Crystal, Space group, System, Method, E_mix [meV per atom], Ω (regular solution model) [eV per shared site], Spin magnetisation per atom [μ_B/atom], D_calc [g/cm3], Unit-cell volume increase over the Vegard value [%]
Hf₀.₇₃₃Np₀.₂₆₇N, Fm3̄m, configurationally random alloy, r²SCAN, -4.0, -0.041, 0.43, 13.92, -0.7